* cinnabar-type mercuric selenide: GW (G0W0@PBE) computed E_g^dir 1.452 eV; vs experiment: HgSe (F-43m): band gap 0.0 eV (zero-gap material)